Calculated properties

When orthorhombic MgZr3C in No. 63 is calculated with DFT-r2SCAN, the D(E_F) is 0.74 per eV per atom.
We ran DFT-r2SCAN on wurtzstannite copper zinc tin sulfide and found that its Froehlich coupling parameter of the electron polaron is 0.165, its e⁻ polaron binding energy is 5.9 meV, its electron polaron effective mass is 0.13 m_e, its α_h is 0.401, its binding energy of the hole polaron is 15 meV and its effective LO phonon energy ħω_LO is 36 meV.
When W in Pm-3n (+1% uniaxial strain along [111]) is calculated with GFN1-xTB (tight binding), the ΔE vs. the undeformed cell is 0.447 meV per atom and the axial stress under uniaxial loading (tensile positive) is 0.803 GPa.
We ran DFT-r2SCAN on orthorhombic manganese diphosphide in No. 58 and found that its mean atomic volume is 14 Å³/atom.